Simulation summary

Task: estimate the HSEsol result for SrCuMnSe$_{3}$ (Cmcm, no. 63).
Answer: largest spin moment on one atom 4.405 μB

Q: What does r2SCAN+D3(BJ) give for a two-dimensional structure of VOF$_{2}$ (Imm2, no. 44) (2-layer)?
A: The largest spin moment on one atom is 1.079 μB.

Q: What does r2SCAN give for H$_{4}$MnO$_{2}$Br$_{2}$ (C2/m, no. 12) (remark: not the ground state)?
A: The largest spin moment on one atom is 4.355 μB.

Task: estimate the HSE06 result for MgMn3Hg2Te6 (C2) (on the lattice of MgCd3Hg2Te6).
Answer: largest spin moment on one atom 4.548 μB

Task: estimate the HSE06 result for CrPd$_{2}$O$_{6}$ (C2/m, no. 12) ((110)-layered antiferromagnetic order).
Answer: largest spin moment on one atom 2.016 μB

Task: estimate the HSE06 result for CrAs3Se6S2 (C2/m).
Answer: largest spin moment on one atom 2.907 μB

Task: estimate the LAK result for Fe$_{3}$GaSn$_{2}$ (P6/mmm, no. 191).
Answer: largest spin moment on one atom 2.616 μB

Task: estimate the optPBE-vdW result for Ba2PbMnO6 (P-3m1) (spins parallel).
Answer: largest spin moment on one atom 2.735 μB

Q: What does r2SCAN give for LiRuF6 (P312) (+3% biaxial strain in the (11-20) plane, other dimensions held)?
A: The largest spin moment on one atom is 1.837 μB, the energy relative to the unstrained cell is 4.911 meV/atom and the mean in-plane stress, positive in tension is 2.027 GPa.

Q: What does PBEsol give for Na$_{2}$AuCoO$_{4}$ (Pm, no. 6) ((100) biaxial strain, ε = -1%)?
A: The largest spin moment on one atom is 1.490 μB, the energy relative to the unstrained cell is 1.106 meV/atom and the mean in-plane stress, positive in tension is -1.002 GPa.

Task: estimate the PBEsol result for CrSeBr (C2/m, no. 12) (moments aligned ↑↑↓).
Answer: largest spin moment on one atom 3.170 μB and energy relative to the parallel start 88.93 meV per Cr atom

Task: estimate the LDA result for MgVO3 (Cmcm).
Answer: largest spin moment on one atom 1.102 μB